DFT results

| crystal | space group | theory | result |
|---|---|---|---|
| Rb2Be2Si2O7 | #34 | HSE06 | computed smallest direct band-gap energy Eg,dir 6.23 eV |
| Cr3W(PO4)6 | #1 | HSE06 | computed smallest direct band-gap energy Eg,dir 2.06 eV; computed band-gap energy (incl. SOC) 2.06 eV |
| C8H12O2 | P-1 | HSE06 | computed smallest direct band-gap energy Eg,dir 6.77 eV; computed band-gap energy (incl. SOC) 6.74 eV |
| Ca4Hf3O10 | Cmce | r2SCANh | computed smallest direct band-gap energy Eg,dir 5.00 eV; ρ 5.649 g/cm3; decomposition energy (negative if stable) 259 meV/atom |